DFT results

Na2TiSi4O11·2H2O (space group P21/c) was studied in r2SCAN meta-GGA, where its energy offset between the first and second valence bands equals 0.00 eV.

RaPm2PdO5 (space group P4/mbm) was studied in r2SCAN meta-GGA, where its energy offset between the first and second valence bands equals 0.00 eV.

C10H20I2Si2 (space group P-1) was studied in r2SCAN+rVV10, where its energy offset between the first and second valence bands equals 0.17 eV.

BaCu2SnS4 (space group C2) was studied in r2SCAN meta-GGA, where its energy offset between the first and second valence bands equals 0.03 eV.